Crystal & Space group & Functional & Volume of the conventional unit cell (Z = 4) [Å³] & Volume per atom [Å³] \\
\hline
YNaCs2H6 & Fm-3m, #225 & DFT (r2SCAN) & 790.4 & 19.76 \\